Computed values

| crystal | space group | theory | result |
|---|---|---|---|
| TlLaCdSe3 | No. 63 | r2SCAN+rVV10 | electron occupation of the 6s subshell per thallium atom 1.9; normalized first moment of the occupied Tl 6s projected density of states about the VBM -4.25 eV; electron occupation of the 6p subshell per thallium atom 0.9; electron occupation of the 5d subshell per lanthanum atom 1.8; electron occupation of the 4f subshell per lanthanum atom 0.2; normalized first moment of the occupied La 4f projected density of states about the VBM -0.96 eV |
| Ba2PdSn2 | C2/m | DFT-r2SCAN | electron occupation of the 5p subshell per barium atom 6.0; barycentre of the filled part of the Ba 5p band referenced to the Fermi energy -13.93 eV; electron occupation of the 4d subshell per palladium atom 9.5; barycentre of the filled part of the Pd 4d band referenced to the Fermi energy -2.74 eV; electron occupation of the 5s subshell per tin atom 1.6; barycentre of the filled part of the Sn 5s band referenced to the Fermi energy -6.96 eV |
| Mn4Ni2GeSi | No. 115 | DFT-r2SCAN | electron occupation of the 3d subshell per manganese atom 5.7; barycentre of the filled part of the Mn 3d band referenced to the Fermi energy -3.30 eV; electron occupation of the 3d subshell per nickel atom 8.9; barycentre of the filled part of the Ni 3d band referenced to the Fermi energy -2.31 eV; electron occupation of the 4s subshell per germanium atom 1.5; barycentre of the filled part of the Ge 4s band referenced to the Fermi energy -9.96 eV |
| Pr4(SeO3)2(SeO4)F6 | No. 15 | DFT-r2SCAN | electron occupation of the 2p subshell per fluorine atom 5.5; normalized first moment of the occupied F 2p projected density of states about the VBM -3.11 eV |